## strontium calcium phosphide (Sr₂CaP₂) (space group Cmc2₁)
r2SCAN+SOC results
thermoelectric power of the undoped crystal parallel to the a axis at 900 K: -366 μV/K
Seebeck coefficient along b at zero doping and T = 900 K: -729 μV/K
Seebeck coefficient along c at zero doping and T = 900 K: -527 μV/K

## wurtzite AsIn
HSE06+SOC results
thermoelectric power of the undoped crystal parallel to the a axis at 300 K: -515 μV/K
thermoelectric power of the undoped crystal parallel to the a axis at 600 K: -265 μV/K
thermoelectric power of the undoped crystal parallel to the a axis at 900 K: -182 μV/K
Seebeck coefficient along c at zero doping and T = 300 K: -578 μV/K
Seebeck coefficient along c at zero doping and T = 600 K: -288 μV/K
Seebeck coefficient along c at zero doping and T = 900 K: -201 μV/K

## hexagonal BiNa₃ (space group P6₃/mmc)
HSE06+SOC results
thermoelectric power of the undoped crystal parallel to the a axis at 300 K: -20 μV/K
thermoelectric power of the undoped crystal parallel to the a axis at 600 K: -28 μV/K
thermoelectric power of the undoped crystal parallel to the a axis at 900 K: -31 μV/K
Seebeck coefficient along c at zero doping and T = 600 K: -99 μV/K
Seebeck coefficient along c at zero doping and T = 900 K: -100 μV/K

## S₂Sb (space group C2/m)
r2SCAN+SOC results
remark: The undoped crystal's own electrons and holes change the coefficient by 10 μV/K or more up to 10¹⁹ per cm³ at 900 K, and the second set's often at heavier doping and lower temperature too. Those values hang on the gap, and on giving electrons and holes the same relaxation time. r2SCAN usually makes a gap too narrow. HSE06 gives these bands a gap of 1.34 eV
thermoelectric power of the undoped crystal at 600 K: -259 μV/K
thermoelectric power of the undoped crystal at 900 K: -203 μV/K

## GeHfTe₄ (space group Cmc2₁)
r2SCAN+SOC results
remark: The undoped crystal's own electrons and holes change the coefficient by 10 μV/K or more up to 10¹⁸ per cm³ at 600 K and up to 10¹⁹ at 900 K, and the second set's often at heavier doping and lower temperature too. Those values hang on the gap, and on giving electrons and holes the same relaxation time. r2SCAN usually makes a gap too narrow. HSE06 gives these bands a gap of 0.64 eV
thermoelectric power of the undoped crystal parallel to the a axis at 300 K: -212 μV/K
thermoelectric power of the undoped crystal parallel to the a axis at 600 K: -147 μV/K
thermoelectric power of the undoped crystal parallel to the a axis at 900 K: -61 μV/K
Seebeck coefficient along b at zero doping and T = 300 K: -54 μV/K
Seebeck coefficient along b at zero doping and T = 600 K: -3 μV/K
Seebeck coefficient along b at zero doping and T = 900 K: 13 μV/K

## full-Heusler Ru₂SnTi
r2SCAN+SOC results
remark: The undoped crystal's own electrons and holes change the coefficient by 10 μV/K or more up to 10¹⁹ per cm³ at 300 K, up to 10¹⁹ at 600 K and up to 10²⁰ at 900 K, and the second set's often at heavier doping and lower temperature too. Those values hang on the gap, and on giving electrons and holes the same relaxation time. HSE06 gives these bands a gap of 0.66 eV
thermoelectric power of the undoped crystal at 300 K: 157 μV/K
thermoelectric power of the undoped crystal at 600 K: 90 μV/K
thermoelectric power of the undoped crystal at 900 K: 74 μV/K

## La5GaSe8 (space group I-4)
HSE06+SOC results
thermoelectric power of the undoped crystal at 900 K: 74 μV/K

## defect chalcopyrite Ga₂Te₄Zn (space group I-4)
r2SCAN+SOC results
thermoelectric power of the undoped crystal at 600 K: -140 μV/K
thermoelectric power of the undoped crystal at 900 K: -121 μV/K

## O₃PtSe (space group P2₁/m)
r2SCAN+SOC results
S (undoped, highest-σ direction, 900 K): -818 μV/K
900 K undoped thermopower along the axis of second-highest σ: 468 μV/K
intrinsic Seebeck coefficient along the least conductive principal axis at 900 K: -447 μV/K

## thallium oxide (Tl₄O₃) (space group P2₁/m)
HSE06+SOC results
S (undoped, highest-σ direction, 600 K): -642 μV/K
S (undoped, highest-σ direction, 900 K): -457 μV/K
600 K undoped thermopower along the axis of second-highest σ: -540 μV/K
900 K undoped thermopower along the axis of second-highest σ: -440 μV/K
intrinsic Seebeck coefficient along the least conductive principal axis at 600 K: -401 μV/K
intrinsic Seebeck coefficient along the least conductive principal axis at 900 K: -335 μV/K

## AsS₃Sb (space group Pnma)
HSE06+SOC results
thermoelectric power of the undoped crystal at 900 K: -539 μV/K

## Cu₂HgSe₄Si (space group I-42m)
r2SCAN+SOC results
remark: The undoped crystal's own electrons and holes change the coefficient by 10 μV/K or more up to 10¹⁸ per cm³ at 300 K, up to 10¹⁹ at 600 K and up to 10²⁰ at 900 K, and the second set's often at heavier doping and lower temperature too. Those values, of which some even have their sign reversed, hang on the gap, and on giving electrons and holes the same relaxation time. r2SCAN usually makes a gap too narrow. HSE06 gives these bands a gap of 0.88 eV
thermoelectric power of the undoped crystal at 300 K: -263 μV/K
thermoelectric power of the undoped crystal at 600 K: -129 μV/K
thermoelectric power of the undoped crystal at 900 K: -108 μV/K